1. Ta₅Fe₄Ru (P4/mmm): r2SCAN (remark: metallic, and in good metals electrons carry most of the heat) B/G ratio 2.60, speed of sound (longitudinal) 4.91 km s⁻¹, transverse sound velocity 2.48 km s⁻¹, Debye sound velocity v_D 2.78 km s⁻¹, Debye temperature 338 K, glass limit of κ_lat 0.92 W/(m K)
2. HfFeRhGa (F-43m): r2SCAN (remark: metallic, and in good metals electrons carry most of the heat) B/G ratio 1.80, speed of sound (longitudinal) 5.09 km s⁻¹, transverse sound velocity 2.88 km s⁻¹, Debye sound velocity v_D 3.20 km s⁻¹, Debye temperature 391 K, glass limit of κ_lat 1.0 W/(m K)
3. MgCrO₃ (P-1): r²SCAN+U B/G ratio 1.87, speed of sound (longitudinal) 8.51 km s⁻¹, transverse sound velocity 4.75 km s⁻¹, Debye sound velocity v_D 5.29 km s⁻¹, Debye temperature 736 K, glass limit of κ_lat 2.2 W/(m K)
4. AgAuGa (P-6m2): r2SCAN (remark: metallic, and in good metals electrons carry most of the heat) B/G ratio 5.55, speed of sound (longitudinal) 3.27 km s⁻¹, transverse sound velocity 1.25 km s⁻¹, Debye sound velocity v_D 1.42 km s⁻¹, Debye temperature 163 K, glass limit of κ_lat 0.48 W/(m K)
5. CaPdGe₂ (Cmcm): r2SCAN (remark: metallic, and in good metals electrons carry most of the heat) B/G ratio 2.85, speed of sound (longitudinal) 4.42 km s⁻¹, transverse sound velocity 2.16 km s⁻¹, Debye sound velocity v_D 2.43 km s⁻¹, Debye temperature 265 K, glass limit of κ_lat 0.66 W/(m K)
6. Fe₃Ge₄ (C2/m): r2SCAN (remark: metallic, and in good metals electrons carry most of the heat) B/G ratio 1.63, speed of sound (longitudinal) 5.18 km s⁻¹, transverse sound velocity 3.01 km s⁻¹, Debye sound velocity v_D 3.34 km s⁻¹, Debye temperature 404 K, glass limit of κ_lat 1.0 W/(m K)
7. K₄Hf₅O₁₂ (P-3m1): r2SCAN B/G ratio 2.24, speed of sound (longitudinal) 5.85 km s⁻¹, transverse sound velocity 3.09 km s⁻¹, Debye sound velocity v_D 3.46 km s⁻¹, Debye temperature 424 K, glass limit of κ_lat 1.1 W/(m K)
8. Co₂NiGe₂ (Pmma): r2SCAN (remark: metallic, and in good metals electrons carry most of the heat) B/G ratio 1.95, speed of sound (longitudinal) 6.08 km s⁻¹, transverse sound velocity 3.36 km s⁻¹, Debye sound velocity v_D 3.74 km s⁻¹, Debye temperature 483 K, glass limit of κ_lat 1.3 W/(m K)
9. Hf₇TiO₁₆ (P1): r2SCAN B/G ratio 1.56, speed of sound (longitudinal) 5.49 km s⁻¹, transverse sound velocity 3.23 km s⁻¹, Debye sound velocity v_D 3.58 km s⁻¹, Debye temperature 479 K, glass limit of κ_lat 1.3 W/(m K)
10. HfCoB₄ (Cmmm): r2SCAN (remark: metallic, and in good metals electrons carry most of the heat) B/G ratio 1.42, speed of sound (longitudinal) 7.39 km s⁻¹, transverse sound velocity 4.45 km s⁻¹, Debye sound velocity v_D 4.92 km s⁻¹, Debye temperature 716 K, glass limit of κ_lat 2.2 W/(m K)
11. V₃NiIr₂ (Cmmm): r2SCAN (remark: metallic, and in good metals electrons carry most of the heat) B/G ratio 2.20, speed of sound (longitudinal) 5.67 km s⁻¹, transverse sound velocity 3.02 km s⁻¹, Debye sound velocity v_D 3.37 km s⁻¹, Debye temperature 426 K, glass limit of κ_lat 1.2 W/(m K)
12. bayerite aluminum hydroxide (P2₁/c): r²SCAN+rVV10 B/G ratio 2.34, speed of sound (longitudinal) 6.19 km s⁻¹, transverse sound velocity 3.23 km s⁻¹, Debye sound velocity v_D 3.61 km s⁻¹, Debye temperature 559 K, glass limit of κ_lat 1.9 W/(m K)
13. Co₃AsO₈ (C2/m): r²SCAN+U B/G ratio 1.56, speed of sound (longitudinal) 6.81 km s⁻¹, transverse sound velocity 4.00 km s⁻¹, Debye sound velocity v_D 4.44 km s⁻¹, Debye temperature 607 K, glass limit of κ_lat 1.7 W/(m K)
14. CaRu₂O₆ (Pnma): r2SCAN B/G ratio 1.76, speed of sound (longitudinal) 7.02 km s⁻¹, transverse sound velocity 3.99 km s⁻¹, Debye sound velocity v_D 4.43 km s⁻¹, Debye temperature 583 K, glass limit of κ_lat 1.6 W/(m K)
15. W6PCl17 (C2): r²SCAN+U+rVV10 B/G ratio 1.67, speed of sound (longitudinal) 2.42 km s⁻¹, transverse sound velocity 1.40 km s⁻¹, Debye sound velocity v_D 1.55 km s⁻¹, Debye temperature 161 K, glass limit of κ_lat 0.35 W/(m K)
16. Hg₃ZrSe₂Cl₆ (P2₁/c): r²SCAN+rVV10 B/G ratio 2.38, speed of sound (longitudinal) 2.64 km s⁻¹, transverse sound velocity 1.37 km s⁻¹, Debye sound velocity v_D 1.53 km s⁻¹, Debye temperature 152 K, glass limit of κ_lat 0.33 W/(m K)